Simulation summary

## ZrTe5 (zirconium pentatelluride) [Cmcm]
rev-vdW-DF2 results
cell volume: 804.0 Å³
number of formula units Z: 4

## AuPS4 [I-4]
optB86b-vdW results
cell volume: 257.6 Å³
number of atoms in the cell: 12

## C13H21NO2 [P-1]
r2SCAN+rVV10 results
cell volume (Z = 2): 598.7 Å³
volume per atom: 8.090 Å³

## ScK3F2Cl4 [I4/mmm]
PET-MAD-S 1.6 (machine-learned potential) results
cell volume (20 atoms): 716.9 Å³
volume per atom: 35.85 Å³